Calculated properties

Formula & Space group & Case & Theory & Remark & Result \\
\hline
La₆As₃BiSb₂ & C2/m & - & BEEF-vdW & - & calculated band gap 0.00 eV \\
Sr2PdAg & Fm-3m & - & DFT (PBEsol) & without LO-TO splitting & highest phonon wavenumber at q = 0 (without LO–TO splitting) 134 cm^-1 \\
Sr2LaRh & R3m & - & PET-OMAD-S (machine-learned potential) & - & Hill shear modulus 8.02 GPa; isotropic Young's modulus in the Voigt–Reuss–Hill (VRH) scheme 20.44 GPa; C11 34.29 GPa; C12 7.95 GPa; C13 4.12 GPa; C33 34.43 GPa \\
PtBi₂ & P-3m1 & neutral missing platinum atom, 27-site supercell, μ_Bi at the Bi-rich limit & DFT (PBEsol) & - & defect formation energy 0.52 eV \\
Rh₂InTe & P2₁/c & - & DFT (r2SCAN) & - & EFG Vzz (In) -7.67 ×10²¹ V/m²; indium electric field gradient (EFG) asymmetry parameter 0.97; magnitude of e²qQ/h at the In site 143 MHz; highest-frequency In NQR line 22.0 MHz; EFG Vzz (Te) -10.8 ×10²¹ V/m²; tellurium electric field gradient (EFG) asymmetry parameter 0.34 \\
V₃AsTe₃ & P6₃/m & (11-20) surface plane, top layer a half-occupied layer of As, then V & DFT (r2SCAN) & - & calculated surface band gap 0.00 eV \\
CsZnSb & P63/mmc & temperature: 600, bands: hse06, carriers: holes, doping: 19 & phonons at Γ and the response to a field (r2SCAN+rVV10) & - & zero-frequency dielectric constant ε(0) given to AMSET 12.6; effective POP energy 13 meV \\
Cu₂ZnNiTe₄ & I-42m & - & r2SCAN+rVV10 & - & formation energy from the elements -0.14 eV per atom \\
CsKMnI₄ & P2₁/m & - & hybrid DFT (HSE06) & - & largest sphere-integrated Mn moment magnitude 4.49 μ_B \\
TaW₂MoP₄ & P3m1 & - & PET-OMAD-S (machine-learned potential) & without LO-TO splitting & highest phonon wavenumber at q = 0 (without LO–TO splitting) 439 cm^-1 \\
Ba3HfSnPbO9 & P3m1 & - & hybrid DFT (HSE06) & - & calculated band gap 3.00 eV \\
Sr2Au3Ga4Sn & P-4m2 & - & DFT (r2SCAN) & - & elastic constant C11 107 GPa; elastic constant C12 40.6 GPa; elastic constant C13 61.4 GPa; elastic constant C33 107 GPa; elastic constant C66 20.4 GPa \\
ScV₂Ga₄ & I4/mmm & (110) surface plane, top layer Ga, then 2 V & DFT (r2SCAN) & - & work function φ 4.82 eV \\
K₂Pu₃S₆ & C2/m & - & r2SCAN+rVV10 & - & total spin magnetic moment with spin-orbit coupling 13.55 μB per formula unit \\
SrCuSb & P63/mmc & O on Sb's site, in the growth that favours it most & r2SCAN+rVV10 with HSE06 band edges & - & formation energy at the VBM for charge state +1 3.99 eV; formation energy at the VBM for charge state 0 3.84 eV; formation energy at the VBM for charge state -1 3.89 eV \\
Pb0.933Zn0.067Se & Fm-3m & random alloy & r2SCAN+rVV10 & - & energy of mixing 10.2 meV per atom; alloy interaction parameter 0.326 eV per shared site; density 8.02 g/cc; departure of the cell volume from Vegard's law (positive if larger) 1.8 % \\